Calculated properties

Co₆Sn₃TiZr₂ in No. 71; PBEsol; volume of the unit cell: 347.3 Å³; number of atoms in the cell: 24; volume per atom: 14.47 Å³
ZrAu2Al in Immm; PBEsol; volume of the unit cell: 141.8 Å³; number of atoms in the cell: 8
K3TmV2O8 in P-3m1; r2SCAN; volume of the unit cell: 223.4 Å³; number of atoms in the cell: 14
GeO₄Zn₂ in No. 121; MACE-MPA-0 (machine-learned potential); volume of the unit cell: 192.1 Å³; number of formula units Z: 2; volume per atom: 13.72 Å³
paraelectric LiNbO₃; PBE; volume of the unit cell (hexagonal axes): 330.5 Å³; number of atoms in the cell: 30
CrO₇ScTa in No. 5; r2SCAN+rVV10; volume of the unit cell (Z = 4): 544.4 Å³
Cu₂GaGeLa in No. 129; r2SCAN; volume of the unit cell (10 atoms): 180.9 Å³
AlLaSSe in No. 6; HSE06; volume of the unit cell (4 atoms): 94.49 Å³; volume per atom: 23.62 Å³
Ba₃O₉TaTi₂ in No. 123; PBE; volume of the unit cell (15 atoms): 201.7 Å³; volume per atom: 13.45 Å³
InO₂SbSe₂ in No. 65; MACE-MPA-0 (machine-learned potential) (remark: doubtful: it relaxed to a cell whose proportions differ from the given one's by over 8%); volume of the unit cell: 254.7 Å³; number of formula units Z: 2; volume per atom: 21.22 Å³
FeCoO2 in P3m1; PBEsol; volume of the unit cell: 111.6 Å³; number of atoms in the cell: 12; volume per atom: 9.297 Å³
Co₂CuSe₃ in No. 12; r2SCAN+rVV10; volume of the unit cell: 1692 Å³; number of formula units Z: 16; volume per atom: 17.62 Å³
GePbPt₄Sn₂Zr₄ in No. 8; r2SCAN; volume of the unit cell: 512.0 Å³; number of formula units Z: 2
AlB2-type B₂Sc; r2SCAN; volume of the unit cell (3 atoms): 30.21 Å³; volume per atom: 10.07 Å³
Ag₂BaCaIn₂ in No. 164; r2SCAN; volume of the unit cell: 171.4 Å³; number of formula units Z: 1; volume per atom: 28.57 Å³
Ca₂GePd₆ in No. 225; r2SCAN; volume of the unit cell: 649.1 Å³; number of formula units Z: 4
KLiO₄S in No. 33; r2SCAN; volume of the unit cell: 390.6 Å³; number of atoms in the cell: 28
HgTe in F-43m; LDA; volume of the unit cell (8 atoms): 265.5 Å³
Mg4TeSe2S in I-42m; r2SCAN+rVV10; volume of the unit cell: 427.5 Å³; number of formula units Z: 2
In2BNP2 in Cm; PET-MAD-S 1.6 (machine-learned potential); volume of the unit cell: 203.9 Å³; number of formula units Z: 2
Cu3Sn in I4/mmm; PBEsol; volume of the unit cell (8 atoms): 110.9 Å³
H₃RbTe in No. 58; r2SCAN; volume of the unit cell: 432.0 Å³; number of formula units Z: 4; volume per atom: 21.60 Å³
Ca5Pt3 in I4/mcm; r2SCAN; volume of the unit cell: 772.8 Å³; number of atoms in the cell: 32
Cu₉Ga₈La₂ in No. 166; r2SCAN; volume of the unit cell (hexagonal axes): 877.2 Å³; number of atoms in the cell: 57
CaTaNO2 in I4/mcm; MACE-MPA-0+D3(BJ) (machine-learned potential); volume of the unit cell (20 atoms): 247.0 Å³
CdSnS2 in P-6m2; PET-MAD-S 1.6 (machine-learned potential); volume of the unit cell (4 atoms): 106.7 Å³; volume per atom: 26.69 Å³
L21 GaHfNi₂; PBEsol; volume of the unit cell (Z = 4): 215.3 Å³
B₃Ga₂N₆Sc in No. 156; PET-MAD-S 1.6 (machine-learned potential); volume of the unit cell (Z = 1): 108.7 Å³; volume per atom: 9.055 Å³
chalcopyrite BeSiAs2 in I-42d; PET-OMat-S (machine-learned potential); volume of the unit cell (Z = 4): 309.9 Å³; volume per atom: 19.37 Å³
Cu14ZnIn in P4/mmm; r2SCAN; volume of the unit cell: 194.6 Å³; number of atoms in the cell: 16
C₃CrSiTi in No. 156; HSE06; volume of the unit cell: 69.17 Å³; number of atoms in the cell: 6
BaSr2Pd2 in Cmc21; r2SCAN+D3(BJ)-ATM; volume of the unit cell (20 atoms): 675.0 Å³; volume per atom: 33.75 Å³